Task: estimate the DFT (r2SCAN) result for SrNb5O8 [P4/m, tetragonal].
Answer: cell volume V 176.8 Å³ and number of formula units Z 1

Q: What does DFT (r2SCAN) give for L12 Pt3Lu [Pm-3m, cubic]?
A: The conventional cell volume (4 atoms) is 66.47 Å³.

Task: estimate the r²SCAN+U result for neodymium orthoferrite (NdFeO3).
Answer: cell volume V (20 atoms) 238.8 Å³

Task: estimate the BEEF-vdW result for AuBiIn [F-43m].
Answer: unit-cell volume (12 atoms) 343.5 Å³

Q: What does DFT (PBEsol) give for Ga3AlP2Sb2 [P3m1, trigonal]?
A: The unit-cell volume is 194.4 Å³, the number of formula units Z is 1 and the volume per atom is 24.30 Å³.

Task: estimate the PET-OMat-S (machine-learned potential) result for Fe2NiB2 [P2/m].
Answer: conventional cell volume 43.45 Å³ and number of atoms in the cell 5

Task: estimate the TM result for LuAlB2O6 [R-3, rhombohedral].
Answer: cell volume (hexagonal axes) 285.1 Å³ and number of atoms in the cell 30

Q: What does DFT (r2SCAN) give for Y12Ni6Ag [Im-3]?
A: The volume of the conventional unit cell is 913.5 Å³ and the number of atoms in the cell is 38.

Q: What does HISS give for Ni6In2N [Fm-3m]?
A: The unit-cell volume (36 atoms) is 422.4 Å³ and the volume per atom is 11.73 Å³.

Q: What does DFT (PBEsol) give for CaGa2SiP4 [I-42m]?
A: The unit cell volume is 348.6 Å³ and the number of formula units Z is 2.

Task: estimate the vdW-DF2 result for KScC2O6 [R-3].
Answer: cell volume V (hexagonal axes) 398.5 Å³ and number of formula units Z 3

Task: estimate the DFT (r2SCAN) result for Sn5CdTe6 [C2/m, monoclinic].
Answer: cell volume V (Z = 2) 757.9 Å³ and volume per atom 31.58 Å³

Task: estimate the vdW-DF result for ordered PbZr0.5Ti0.5O3 [Fm-3m, cubic].
Answer: unit cell volume 559.4 Å³ and number of atoms in the cell 40

Task: estimate the optB86b-vdW result for K2PbSnBi2 [P3m1].
Answer: unit cell volume (6 atoms) 233.1 Å³

Task: estimate the hybrid DFT (HSE06) result for AgLiCdSiSe4 [I-4, tetragonal].
Answer: volume of the conventional unit cell (Z = 2) 398.0 Å³

Q: What does DFT (PBEsol) give for Co4NiSi10 [I4/mmm, tetragonal]?
A: The unit cell volume is 376.7 Å³ and the number of atoms in the cell is 30.

Q: What does DFT (PBEsol) give for Zr7VFeNi7As8 [Pm, monoclinic]?
A: The unit cell volume is 352.6 Å³ and the number of formula units Z is 1.

Q: What does DFT (r2SCAN) give for Mg2Hf3N [R3m, rhombohedral]?
A: The cell volume (hexagonal axes) is 343.4 Å³, the number of formula units Z is 3 and the volume per atom is 19.08 Å³.

Q: What does r²SCAN+rVV10 give for ZnGaAsS [Pmm2, orthorhombic]?
A: The volume of the unit cell (12 atoms) is 251.3 Å³.

Task: estimate the r²SCAN+rVV10 result for Sr2CaSnN [P4/mmm, tetragonal].
Answer: unit cell volume 133.0 Å³ and number of atoms in the cell 5

Q: What does DFT (r2SCAN) give for PtCr7N16 [Amm2]?
A: The conventional cell volume (Z = 2) is 413.3 Å³.

Task: estimate the DFT (PBE) result for W7Mo [Pm-3, cubic].
Answer: conventional cell volume 130.9 Å³ and number of formula units Z 1

Task: estimate the SG4 result for NbIrIn [P-62m].
Answer: cell volume V 151.9 Å³ and number of formula units Z 3

Q: What does HSE12s give for Ba3IrO6 [C2/m, monoclinic] (remark: not the ground state)?
A: The volume of the conventional unit cell is 330.1 Å³ and the number of formula units Z is 2.